Q: What does r2SCAN meta-GGA give for Ce₂MnN₃ (Immm, #71)?
A: The d ln M/d ln V is 1.47 and the bulk modulus is 156 GPa.